Computed values

[a learned potential] Ge40Si17Se28.8S14.2 glass: density = 3.794 g/cm³, number density = 37.381 atoms/nm³, mean coordination = 3.125
[r²SCAN+rVV10] triclinic C11H11N5O7 (#2): nearest neighbours (C–H) = 1.08 Å, nearest neighbours (O–N) = 1.22 Å, nearest neighbours (C–O) = 1.23 Å, nearest neighbours (C–N) = 1.33 Å, nearest neighbours (C–C) = 1.36 Å
[r2SCAN meta-GGA] hexagonal La2RhCuGe2 (#187): shear modulus = 26.7 GPa, Young's modulus = 73.0 GPa, Poisson ratio = 0.37, density = 7.29 g/cm³, hydrostatic bulk modulus = 88.8 GPa, universal anisotropy index = 0.34
[PET-OMat-S (machine-learned potential)] tetragonal Ir2AgCuAl2 (#99): volume = 14.4 Å³ per atom
[r²SCAN+U] rhombohedral Ba6Ni3Sc2IrO18 (#166): period of the spin spiral = 17 Å, angle from collinear of the spiral's nearest spins that turn = 60 °, twist of the spin spiral = 208 ° per nm
[r2SCAN meta-GGA] rhombohedral FeGa (#166): bulk modulus = 129 GPa
[r²SCAN+rVV10] Pb(001) on TaN(10−11) (ε-TaN structure): work of separation = 1.38 J/m², work of adhesion (at most twice the metal's surface energy) = 0.93 J/m², contact angle = 0 degrees, spacing = 1.96 Å
[r²SCAN+rVV10] cubic NCl (#225): density of states within about 0.2 eV of the Fermi level = 0.516 states/eV per atom, mean Fermi velocity = 12.09 10⁵ m/s, energy relative to the P-1 structure = 2510 meV/atom
[BEEF-vdW] rhombohedral PbBi2S4 (#166), two-dimensional structure, 1 ML: formation energy = -0.46 eV per atom
[r²SCAN+rVV10 with HSE06 band edges] monoclinic Mg2HgTe3 (#9), vacant Te site, Wyckoff position 4a (0.37, 0.09, 0.12) (remark: further charges may be stable): transition level above valence band (+2/0) = 0.82 eV, transition level below conduction band (+2/0) = 1.25 eV
[r2SCAN meta-GGA] orthorhombic Sr2MgRhO5 (#36): mean Bader basin volume (Sr) = 15.2 Å³, mean Bader basin volume (Mg) = 5.0 Å³, mean Bader basin volume (Rh) = 11.8 Å³, mean Bader basin volume (O) = 13.5 Å³
[r2SCAN meta-GGA] chalcopyrite CdSnP2, sheared by +1.5% between the [110] and [001] axes: energy relative to the unstrained cell = 0.771 meV/atom, shear stress = 0.646 GPa
[r2SCAN meta-GGA] cubic Fe2CoSn (#216): bulk modulus = 154 GPa
[r2SCAN meta-GGA] orthorhombic Ba3Ir2Ga3 (#63): plasma frequency = 2.37 eV, rms Fermi velocity = 3.14 ×10⁵ m/s, resistivity times mean free path = 30.1 ×10⁻¹⁶ Ω m², lowest plasma frequency = 1.47 eV, highest plasma frequency = 2.90 eV, resistivity times mean free path along best axis = 19.2 ×10⁻¹⁶ Ω m²
[r2SCAN meta-GGA] tetragonal CaMgIn (#129): permittivity at 633 nm (ε1) = -15, permittivity at 633 nm (ε2) = 23
[r²SCAN+rVV10] chalcopyrite AgInTe2(110) on top of monoclinic B4C(010): shortest distance across = 2.17 Å, interface dipole = 0.41 eV
[DFT-LDA] InAlSe2Te (Cm), +1.6% biaxial strain in the (001) plane: density of states within about 0.2 eV of the Fermi level = 0.085 states/eV per atom
[r²SCAN+rVV10] trigonal Pt3GeBi5 (#157): permittivity at 633 nm (ε1) = -0.30, permittivity at 633 nm (ε2) = 30
[r²SCAN with spin–orbit coupling] monoclinic FeGeSe (#14), holes (remark: The undoped crystal's own electrons and holes change the coefficient by 10 μV/K or more up to 10²⁰ per cm³ at 600 K and up to 10²⁰ at 900 K, and the second set's often at heavier doping and lower temperature too. Those values, of which some even have their sign reversed, hang on the gap, and on giving electrons and holes the same relaxation time. r2SCAN usually makes a gap too narrow): Seebeck coefficient at 300 K (doping 1e+18 per cm³) = 756 μV/K, Seebeck coefficient at 300 K (doping 1e+19 per cm³) = 558 μV/K, Seebeck coefficient at 300 K (doping 1e+20 per cm³) = 361 μV/K, Seebeck coefficient at 300 K (doping 1e+21 per cm³) = 168 μV/K
[r2SCAN meta-GGA] monoclinic Pd8PtTe2 (#12): states at Fermi level with spin-orbit coupling = 0.58 per eV per atom
[HSE06 with spin–orbit coupling] Hg0.5Cd0.3125Mg0.1875Se/GaSb on GaSb(110): hole barrier from the first layer into the second = -1.113 eV, calculated first layer's gap = 0.859 eV, calculated second layer's gap = 0.593 eV
[r²SCAN with spin–orbit coupling] triclinic Sr6Nb2O11 (#1): valence spin splitting = 0.00 meV, conduction spin splitting = 0.00 meV
[r2SCAN meta-GGA] trigonal SrGeSeO6 (#163): r2SCAN gap without the coupling = 3.62 eV
[HSE06 with spin–orbit coupling] monoclinic BiAuOS (#12), holes: Seebeck coefficient at 900 K (doping 1e+18 per cm³) = 49 μV/K, Seebeck coefficient at 900 K (doping 1e+19 per cm³) = 82 μV/K, Seebeck coefficient at 900 K (doping 1e+20 per cm³) = 169 μV/K, Seebeck coefficient at 900 K (doping 1e+21 per cm³) = 69 μV/K